Simulation summary

Task: estimate the r2SCAN+rVV10 result for monoclinic MnNbS4 (P2/m, No. 10).
Answer: formation energy relative to the convex hull 81 meV/atom, atomisation energy per atom 4.70 eV/atom, DOS(EF) 0.34 per eV per atom, bare Sommerfeld coefficient 4.86 mJ/(mol K²) and density 3.85 g/cm³

Task: estimate the r²SCAN result for Ce3N2Te2 (C2/m).
Answer: formation energy relative to the convex hull 20 meV/atom, atomisation energy per atom 5.52 eV/atom, DOS(EF) 1.58 per eV per atom, bare Sommerfeld coefficient 26.11 mJ/(mol K²), density 6.72 g/cm³ and formation energy with SOC -1.799 eV/atom